{"compound": "NiHfSc", "system": "(001)-cut slab, approximately 8 Å thick, indexed in the unit cell of the ordered structure", "method": "TASK", "WF [eV]": 2.4}
{"compound": "full-Heusler SnMnCo2 (111) surface", "system": "a half layer of Mn termination above Co", "method": "DFT-r2SCAN", "WF [eV]": 4.0}